## type-A NiSi₂(111)/Si(111) interface with Al substituted for Si, 1.95 x 10^14 cm^-2
r²SCAN results
remark: an idealized interface; this method failed its lab check
ΦBn: 0.61 eV
barrier height for hole injection from the contact: 0.17 eV

## rhombohedral Al1 F6 Ga1 [No. 148], Pm_Ga, in the growth environment that most promotes this defect
r²SCAN with HSE06 band edges results
remark: further charges may be stable
formation energy E_f of the defect with charge 0 for a Fermi level at the top of the valence band: 1.67 eV
formation energy E_f of the defect with charge -1 for a Fermi level at the top of the valence band: 10.46 eV
formation energy E_f of the defect with charge -2 for a Fermi level at the top of the valence band: 18.82 eV

## orthorhombic Ga1 Ti6 Zn5 [No. 65]
r²SCAN results
average atomic basin volume of titanium from Bader analysis: 12.1 Å³
average atomic basin volume of zinc from Bader analysis: 18.0 Å³
average atomic basin volume of gallium from Bader analysis: 20.5 Å³

## C6H8FeN8O2S2 [C2/c]
r²SCAN+rVV10 results
electron effective mass m*: 13.00 m0

## tetragonal S4 Si1 Zn2 [No. 82]
r²SCAN results
density: 3.40 g/cm^3
energy above the lowest-energy combination of other phases: 25 meV atom⁻¹
cohesive energy of the solid: 3.64 eV/atom

## wadeite-type Rb₂TiSi₃O₉(101̄0) surface
r²SCAN results
H₂O adsorption energy with the functional used in this calculation: -0.73 eV

## monoclinic C6 Hf1 Mo2 Ti4 Zr1 [No. 6]
r²SCAN results
magnetic moment per atom: 0.22 μB/atom

## orthorhombic dicalcium manganate (Ca₂MnO₄) [No. 55]
r²SCAN+U results
maximum spin moment within an atomic sphere: 2.70 μ_B
avg. spin splitting (VBM − 1 eV to VBM): 0.020 eV
average spin splitting in the lowest 1 eV of unoccupied states: 0.008 eV
energy of the most stable non-altermagnetic spin configuration with respect to the most stable altermagnetic one: 0.3 meV per magnetic atom
lab value: Ca2MnO4 (K2NiF4 type): ordered moment = 2 μB (for Mn, neutron diffraction)

## rhombohedral Ge1 Sc2 Se1(101̄4) surface [No. 166]
RPBE results
adsorption energy of atomic hydrogen at the GGA-RPBE level: 0.10 eV

## orthorhombic K2 P3 [No. 69]
r²SCAN+rVV10 results
vibrational free energy at 50 K: 35 meV atom⁻¹
vibrational free energy at 100 K: 31 meV atom⁻¹
vibrational free energy at 200 K: 11 meV atom⁻¹
vibrational free energy at 298 K: -19 meV atom⁻¹
vibrational free energy at 600 K: -154 meV atom⁻¹
vibrational free energy at 1000 K: -391 meV atom⁻¹

## La3FeC3 [Cmcm], (001) surface, 8.2 Å film
PBEsol+DMFT results
largest long-lived d-shell local moment in the paramagnetic state: 0.815 μ_B
maximum instantaneous local moment of a d shell: 1.855 μ_B
mass enhancement m*/m: 1.368

## CsK2BSe3 [Pmmn]
r²SCAN+rVV10 results
E(VB) − E(VB−1): 0.09 eV

## monoclinic Cd2 Rb2 S4 Sr1 [No. 12]
r²SCAN+rVV10 results
volume per atom: 28.2 Å³ per atom

## tetragonal C1 Ge1 Mn3 [No. 140]
r²SCAN results
density: 7.12 g/cm^3
energy above the lowest-energy combination of other phases: 37 meV atom⁻¹
cohesive energy of the solid: 4.35 eV/atom
DOS at the Fermi level: 0.31 per eV per atom

## epsilon-Cu3Sn [Pmmn], neutral Cu vacancy, site 4e at 0.25 0.5 0.66, Cu-rich
r²SCAN results
defect formation enthalpy ΔHf: 0.30 eV

## monoclinic Au2 Ge1 Pd8 [No. 12]
r²SCAN results
C_abs/V of a small sphere in water (400–700 nm): 18 μm²/μm³
C_abs/V of a small sphere in water (700–1350 nm): 3.9 μm²/μm³

## tetragonal Nd1 Ru1 Si3 [No. 107]
r²SCAN results
volume per atom: 17.6 Å³ per atom

## rhombohedral Cu4 P10 Sn1 [No. 160], small electron polaron
r²SCAN results
remark: no self-trapped carrier was found
stabilisation energy of the self-trapped state: 0.00 eV

## monoclinic Gd1 Na2 O6 Os1 [No. 12]
HSE06 results
calculated energy gap: 0.64 eV

## monoclinic As1 In1 Li4 O6 [No. 5], Sn_In, in the growth environment that most promotes this defect
r²SCAN with HSE06 band edges results
formation energy E_f of the defect with charge +1 for a Fermi level at the top of the valence band: -2.69 eV
formation energy E_f of the defect with charge -1 for a Fermi level at the top of the valence band: 5.24 eV

## tetragonal Fe5 Pt4 [No. 139], antiferromagnetic order between adjacent (001) planes
r²SCAN results
calculated energy gap: 0.00 eV

## monoclinic As2 In2 O1 Rb2 [No. 12]
PBEsol results
heat of formation: -0.75 eV/atom

## triclinic C₃₆H₄₄ [No. 2]
r²SCAN+rVV10 shifted to the HSE06 gap results
n(589 nm) at 36° from the b axis: 1.60
n(589 nm) at 32° from c: 1.86
refractive index for 589 nm light polarised at an angle of 33° to the a-axis: 2.54

## monoclinic Cs1 I1 O8 Se2 [No. 12]
r²SCAN + SOC results
spin-splitting energy ΔE (VB): 0.00 meV
spin-splitting parameter α of the valence band: 0.00 eV Å
CB spin splitting: 0.00 meV
conduction-band spin-splitting coefficient α: 0.00 eV Å

## In2SiSe3 [P-1]
HSE06 results
calculated smallest valence-to-conduction band separation at the same k-point: 0.95 eV
calculated fundamental gap including spin–orbit effects: 0.87 eV

## monoclinic As1 Ca1 F1 Mg1 O4 [No. 15], Mo_As
HSE06 results
transition level ε(+1/0) measured from the VBM: 4.45 eV
transition level ε(+1/0) measured down from the CBM: 1.87 eV
transition level ε(0/-1) measured from the VBM: 5.91 eV

## orthorhombic Al4 As3 In1 P2 [No. 44]
LAK results
electron effective mass m*: 0.40 m0

## α-oxovanadium(IV) sulfate
GW (G₀W₀@r²SCAN) results
calculated energy gap: 3.55 eV

## tetragonal O5 Os1 Tl4 [No. 79]
r²SCAN+rVV10 results
energy above the convex hull: 75 meV atom⁻¹
cohesive energy of the solid: 4.10 eV/atom
density: 9.60 g/cm^3
heat of formation with spin-orbit effects included: -0.827 eV/atom

## orthorhombic Be1 Cs1 Cu1 S2 [No. 67]
r²SCAN results
electric field gradient Vzz at Cs: 4.45 ×10²¹ V/m²
EFG asymmetry (Cs): 0.94
size of the Cs NMR quadrupolar coupling CQ: 0.369 MHz
highest-frequency Cs NQR line: 0.072 MHz
electric field gradient Vzz at Cu: -10.7 ×10²¹ V/m²
EFG asymmetry (Cu): 0.28

## tetragonal Ca4 Cl1 Sb1 Te2 [No. 139]
HSE12s+SOC results
calculated energy gap: 1.83 eV

## tetragonal Cu1 F1 Nb2 O6 Sr1 [No. 119], valence-band holes
r²SCAN + SOC results
remark: The undoped crystal's own electrons and holes change the coefficient by 10 μV/K or more up to 10²⁰ per cm³ at 300 K, up to 10²¹ at 600 K and up to 10²¹ at 900 K, and the second set's often at heavier doping and lower temperature too. Those values, of which some even have their sign reversed, hang on the gap, and on giving electrons and holes the same relaxation time. r2SCAN usually makes a gap too narrow. HSE06 gives these bands a gap of 1.28 eV; The holes are so heavy that they may hop rather than move in bands, which the calculation assumes
Seebeck coefficient (1e+18 cm⁻³ doping, 900 K): -165 uV/K
Seebeck coefficient (1e+19 cm⁻³ doping, 900 K): -166 uV/K
Seebeck coefficient (1e+20 cm⁻³ doping, 900 K): -170 uV/K
Seebeck coefficient (1e+21 cm⁻³ doping, 900 K): -68 uV/K